rhombohedral PtAg4 in No. 166 | PET-OMat-S (machine-learned potential) | conventional cell volume (hexagonal axes, 15 atoms) 256.8 Å³
rhombohedral BaPd2Ge in No. 166 | SevenNet-l3i5 (machine-learned potential) | unit cell volume (hexagonal axes) 293.1 Å³ | number of formula units Z 3
monoclinic In2AlBN4 in No. 6 | r2SCAN | unit cell volume (8 atoms) 91.62 Å³
trigonal WMoSe3S in No. 156 | PET-OMAD-S+D3(BJ) (machine-learned potential) | unit cell volume 108.7 Å³ | number of formula units Z 1 | volume per atom 18.11 Å³
MoRh2Si in P4/mmm | MS-PBEl | cell volume 54.03 Å³ | number of formula units Z 1
Yb2AgRu3Si4 in C222 | PBEsol | volume of the conventional unit cell 330.7 Å³ | number of formula units Z 2 | volume per atom 16.53 Å³
CuNi2Co3 in P4/mmm | r²SCAN+rVV10 | unit cell volume (Z = 1) 64.30 Å³
Mg2CdZnO4 in P4mm | PBE | unit cell volume 88.27 Å³ | number of formula units Z 1
monoclinic Rb4Cr3Cl10 in No. 5 | r²SCAN+U+rVV10 | conventional cell volume 911.9 Å³ | number of formula units Z 2
orthorhombic HfSe5 in No. 63 | PET-OMAD-S+D3(BJ) (machine-learned potential) | unit cell volume (Z = 4) 560.3 Å³
NH4FeCl3 in Cm | r²SCAN+rVV10 | volume of the conventional unit cell (36 atoms) 490.0 Å³
Heusler AuAgZn2 | PET-OMat-S (machine-learned potential) | cell volume 258.1 Å³ | number of atoms in the cell 16
trigonal LaAl2B2 in No. 164 | PBEsol | unit cell volume 80.57 Å³ | number of atoms in the cell 5
tetragonal Mg6InAl in No. 123 | PBEsol | unit-cell volume 170.8 Å³ | number of atoms in the cell 8
orthorhombic BaCaPd4Zn4 in No. 65 | HSEsol | cell volume 392.6 Å³ | number of formula units Z 2 | volume per atom 19.63 Å³
monoclinic NbAl in No. 12 | HSE06 | volume of the unit cell 66.24 Å³ | number of formula units Z 2 | volume per atom 16.56 Å³
orthorhombic Zr3CdO in No. 63 | r2SCAN | unit-cell volume (20 atoms) 364.4 Å³ | volume per atom 18.22 Å³
InAlTe2 in P63mc | HSE06 | cell volume V 291.0 Å³ | number of formula units Z 2
hexagonal Fr6O2IBr in No. 187 | PBEsol | volume of the unit cell 399.4 Å³ | number of formula units Z 1
hcp Mg | r2SCAN | volume of the conventional unit cell 45.16 Å³ | number of atoms in the cell 2 | volume per atom 22.58 Å³
LaY3O6 in R3 | r²SCAN+D3(BJ)-ATM | unit cell volume (hexagonal axes, Z = 3) 452.9 Å³
tetragonal Au2In3Sb in No. 115 | HSE06 | unit cell volume (Z = 1) 147.3 Å³ | volume per atom 24.56 Å³
trigonal In3AlSb4 in No. 156 | HSE06 | unit cell volume (8 atoms) 268.5 Å³
InBGaAl2N5 in R3m | PBEsol | unit cell volume (hexagonal axes, Z = 3) 320.8 Å³